We ran the study of a defect (r²SCAN, against HSE06's band edges) on Ag_Cu in orthorhombic Cu3PSe2S2 [Pmn2_1] and found that its ΔH_f of the defect at E_F = E_VBM + E_g/2 in its most favorable growth limit is 0.16 eV and its ΔH_f of the defect at E_F = E_VBM + E_g/2 on its energetically preferred site, in its most favorable growth limit is 0.16 eV.